Simulation summary

## orthorhombic V$_2$ZnO in Cmcm
DFT (PBEsol) results
unit cell volume (16 atoms): 174.3 Å³

## trigonal sodium hexachloroplumbate in P312
DFT (r2SCAN) results
unit cell volume: 245.8 Å³
number of atoms in the cell: 9
volume per atom: 27.31 Å³

## layered LiCoO2 in R-3m
DFT (PBE) results
unit cell volume (hexagonal axes): 98.39 Å³
number of atoms in the cell: 12

## Au4Ag4Pb in I4/mmm
DFT (r2SCAN) results
unit cell volume: 334.6 Å³
number of atoms in the cell: 18
volume per atom: 18.59 Å³

## rhombohedral KIrS$_2$ in R3m
DFT (r2SCAN) results
unit cell volume (hexagonal axes, 12 atoms): 242.0 Å³
volume per atom: 20.17 Å³

## trigonal Ti$_3$VAl$_2$N$_2$ in P3m1
DFT (r2SCAN) results
unit cell volume: 101.8 Å³
number of formula units Z: 1

## cubic NbRhSi in F-43m
rSCAN results
unit cell volume: 203.2 Å³
number of atoms in the cell: 12

## hexagonal NbMoN$_2$ in P-6m2
DFT (PBEsol) results
unit cell volume: 82.25 Å³
number of formula units Z: 2

## orthorhombic rubidium aluminate in Pna2$_1$
SevenNet-0 (machine-learned potential) results
unit cell volume (16 atoms): 258.6 Å³
volume per atom: 16.16 Å³

## cubic Ni$_8$IrS$_8$ in Fm-3m
DFT (r2SCAN) results
unit cell volume (Z = 4): 991.4 Å³

## FeCoPd4 in P4/mmm
DFT (r2SCAN) results
unit cell volume (6 atoms): 83.98 Å³

## rhombohedral YInS$_2$ in R-3m
SOGGA results
unit cell volume (hexagonal axes, 12 atoms): 288.9 Å³

## ZrAs in Fm-3m
DFT (PBE) results
unit cell volume: 163.4 Å³
number of formula units Z: 4

## trigonal CdBe$_3$S$_2$Se$_2$ in P3m1
DFT (PBEsol) results
unit cell volume (8 atoms): 143.8 Å³
volume per atom: 17.97 Å³

## RuRhCrFeP4 in Pm
MACE-MPA-0 (machine-learned potential) results
unit cell volume (8 atoms): 102.5 Å³

## PtCuAl in Imma
EAM (force field) results
remark: doubtful: it relaxed to a cell whose proportions differ from the given one's by over 8%
unit cell volume (12 atoms): 163.3 Å³
volume per atom: 13.61 Å³

## tetragonal Ag$_2$CuTaS$_4$ in P-42m
DFT (r2SCAN) results
unit cell volume (Z = 1): 202.8 Å³

## tetragonal Ti$_2$Pt$_2$SiGe in P-4m2
DFT (LDA) results
unit cell volume: 99.43 Å³
number of formula units Z: 1

## monoclinic FePtSi$_2$ in P2$_1$/c
DFT (r2SCAN) results
unit cell volume (16 atoms): 212.8 Å³

## orthorhombic ScNiP in Pnma
DFT (r2SCAN) results
unit cell volume: 166.0 Å³
number of formula units Z: 4

## MgB2GeN4 in I-42m
TM results
unit cell volume: 135.4 Å³
number of formula units Z: 2

## hexagonal MgCdZnSe$_3$ in P6$_3$mc
BLYP results
unit cell volume: 333.1 Å³
number of formula units Z: 2

## orthorhombic Y$_2$Ni$_2$Cu in Immm
PET-OMat-S (machine-learned potential) results
unit cell volume: 179.6 Å³
number of formula units Z: 2

## tetragonal Ru$_5$ZnAl$_7$ in P4/nmm
DFT (r2SCAN) results
unit cell volume: 352.3 Å³
number of atoms in the cell: 26
volume per atom: 13.55 Å³